Calculated properties

Ag2GaAl4 [R-3m] by r²SCAN => average atomic basin volume of silver from Bader analysis 20.2 Å3, average atomic basin volume of gallium from Bader analysis 19.8 Å3, average atomic basin volume of aluminum from Bader analysis 13.7 Å3
In2SnSe [I-42d] by r2SCAN+rVV10 => average atomic basin volume of indium from Bader analysis 28.1 Å3, average atomic basin volume of tin from Bader analysis 37.7 Å3, average atomic basin volume of selenium from Bader analysis 36.4 Å3
potassium zinc phosphate [Pna21] by r²SCAN => average atomic basin volume of potassium from Bader analysis 19.9 Å3, average atomic basin volume of zinc from Bader analysis 10.9 Å3, average atomic basin volume of phosphorus from Bader analysis 2.8 Å3, average atomic basin volume of oxygen from Bader analysis 16.6 Å3
Sc4CoGa [C2/c] by r²SCAN => average atomic basin volume of scandium from Bader analysis 15.0 Å3, average atomic basin volume of cobalt from Bader analysis 26.2 Å3, average atomic basin volume of gallium from Bader analysis 37.4 Å3
Zr6PdZn [Pm-3] by r²SCAN => average atomic basin volume of zirconium from Bader analysis 19.0 Å3, average atomic basin volume of palladium from Bader analysis 27.2 Å3, average atomic basin volume of zinc from Bader analysis 23.4 Å3
WPd2Pt [P4mm] by r²SCAN => average atomic basin volume of tungsten from Bader analysis 13.3 Å3, average atomic basin volume of palladium from Bader analysis 15.3 Å3, average atomic basin volume of platinum from Bader analysis 16.6 Å3
TlReCl6 [R-3] by r2SCAN+rVV10 => average atomic basin volume of thallium from Bader analysis 29.4 Å3, average atomic basin volume of rhenium from Bader analysis 12.3 Å3, average atomic basin volume of chlorine from Bader analysis 26.0 Å3
Ta2NbCo9 [R-3m] by r²SCAN => average atomic basin volume of tantalum from Bader analysis 12.4 Å3, average atomic basin volume of niobium from Bader analysis 12.2 Å3, average atomic basin volume of cobalt from Bader analysis 11.7 Å3
Ba2CaAg6 [P6/mmm] by r²SCAN => average atomic basin volume of barium from Bader analysis 27.6 Å3, average atomic basin volume of calcium from Bader analysis 16.8 Å3, average atomic basin volume of silver from Bader analysis 29.6 Å3
Ba3YSb3 [C2/c] by r2SCAN+rVV10 => average atomic basin volume of barium from Bader analysis 31.0 Å3, average atomic basin volume of yttrium from Bader analysis 18.9 Å3, average atomic basin volume of antimony from Bader analysis 52.7 Å3
C15H17BrO3S [P-1] by r2SCAN+rVV10 => average atomic basin volume of carbon from Bader analysis 9.4 Å3, average atomic basin volume of hydrogen from Bader analysis 6.6 Å3, average atomic basin volume of oxygen from Bader analysis 17.0 Å3, average atomic basin volume of sulfur from Bader analysis 6.8 Å3, average atomic basin volume of bromine from Bader analysis 35.2 Å3
Nb2Fe3Zn [R-3m] by r²SCAN => average atomic basin volume of niobium from Bader analysis 15.4 Å3, average atomic basin volume of iron from Bader analysis 13.1 Å3, average atomic basin volume of zinc from Bader analysis 12.8 Å3
HfZrZn2Ga2 [P-3m1] by r²SCAN => average atomic basin volume of hafnium from Bader analysis 15.5 Å3, average atomic basin volume of zirconium from Bader analysis 15.5 Å3, average atomic basin volume of zinc from Bader analysis 16.1 Å3, average atomic basin volume of gallium from Bader analysis 18.8 Å3
K5AuAs2 [P63/mmc] by r2SCAN+rVV10 => average atomic basin volume of potassium from Bader analysis 25.1 Å3, average atomic basin volume of gold from Bader analysis 37.5 Å3, average atomic basin volume of arsenic from Bader analysis 51.6 Å3
PtCu6Au5 [Immm] by r²SCAN => average atomic basin volume of platinum from Bader analysis 17.8 Å3, average atomic basin volume of copper from Bader analysis 10.9 Å3, average atomic basin volume of gold from Bader analysis 17.7 Å3
Mg9AgIn2 [P4/mmm] by r²SCAN => average atomic basin volume of magnesium from Bader analysis 10.6 Å3, average atomic basin volume of silver from Bader analysis 52.2 Å3, average atomic basin volume of indium from Bader analysis 54.8 Å3
LaRh2Sn [Pmmn] by r²SCAN => average atomic basin volume of lanthanum from Bader analysis 21.9 Å3, average atomic basin volume of rhodium from Bader analysis 21.5 Å3, average atomic basin volume of tin from Bader analysis 21.8 Å3
ordered Zr0.8Ti0.2In [P4/mmm] by r²SCAN => average atomic basin volume of zirconium from Bader analysis 18.3 Å3, average atomic basin volume of titanium from Bader analysis 14.3 Å3, average atomic basin volume of indium from Bader analysis 25.4 Å3
Ag5Zn2Al4 [C2/m] by r²SCAN => average atomic basin volume of silver from Bader analysis 20.5 Å3, average atomic basin volume of zinc from Bader analysis 15.3 Å3, average atomic basin volume of aluminum from Bader analysis 12.2 Å3
La2RhSn6 [Amm2] by r²SCAN => average atomic basin volume of lanthanum from Bader analysis 24.1 Å3, average atomic basin volume of rhodium from Bader analysis 22.8 Å3, average atomic basin volume of tin from Bader analysis 29.3 Å3
La5Fe3Al2 [I213] by r²SCAN => average atomic basin volume of lanthanum from Bader analysis 26.2 Å3, average atomic basin volume of iron from Bader analysis 25.7 Å3, average atomic basin volume of aluminum from Bader analysis 20.1 Å3
Nb5Mo [Cmmm] by r²SCAN => average atomic basin volume of niobium from Bader analysis 17.2 Å3, average atomic basin volume of molybdenum from Bader analysis 19.2 Å3
ThAu2Si2 [I4/mmm] by r²SCAN => average atomic basin volume of thorium from Bader analysis 22.1 Å3, average atomic basin volume of gold from Bader analysis 21.4 Å3, average atomic basin volume of silicon from Bader analysis 15.5 Å3
Ba2Pt4GeAs3 [P-4m2] by r²SCAN => average atomic basin volume of barium from Bader analysis 23.5 Å3, average atomic basin volume of platinum from Bader analysis 22.6 Å3, average atomic basin volume of germanium from Bader analysis 16.5 Å3, average atomic basin volume of arsenic from Bader analysis 18.8 Å3
Y2Ru2Zn3 [C2/m] by r²SCAN => average atomic basin volume of yttrium from Bader analysis 16.0 Å3, average atomic basin volume of ruthenium from Bader analysis 23.4 Å3, average atomic basin volume of zinc from Bader analysis 17.5 Å3
In4SnBi [Pmma] by r²SCAN => average atomic basin volume of indium from Bader analysis 26.2 Å3, average atomic basin volume of tin from Bader analysis 29.9 Å3, average atomic basin volume of bismuth from Bader analysis 33.3 Å3
Sc9Mg3O2 [P-3m1] by r²SCAN => average atomic basin volume of scandium from Bader analysis 21.8 Å3, average atomic basin volume of magnesium from Bader analysis 13.9 Å3, average atomic basin volume of oxygen from Bader analysis 12.9 Å3
CaMnSi [P4/nmm] by r2SCAN+rVV10 => average atomic basin volume of calcium from Bader analysis 14.8 Å3, average atomic basin volume of manganese from Bader analysis 14.7 Å3, average atomic basin volume of silicon from Bader analysis 32.0 Å3
Nb5Cr4Mn [P4/mmm] by r²SCAN => average atomic basin volume of niobium from Bader analysis 15.5 Å3, average atomic basin volume of chromium from Bader analysis 13.9 Å3, average atomic basin volume of manganese from Bader analysis 14.6 Å3
Cr6CN3 [P1] by r²SCAN => average atomic basin volume of chromium from Bader analysis 9.5 Å3, average atomic basin volume of carbon from Bader analysis 10.7 Å3, average atomic basin volume of nitrogen from Bader analysis 9.9 Å3
Ba2Sr3Bi3 [P63/mcm] by r2SCAN+rVV10 => average atomic basin volume of barium from Bader analysis 29.8 Å3, average atomic basin volume of strontium from Bader analysis 27.1 Å3, average atomic basin volume of bismuth from Bader analysis 59.8 Å3
Sc4CSe [C2/c] by r²SCAN => average atomic basin volume of scandium from Bader analysis 17.3 Å3, average atomic basin volume of carbon from Bader analysis 21.8 Å3, average atomic basin volume of selenium from Bader analysis 30.0 Å3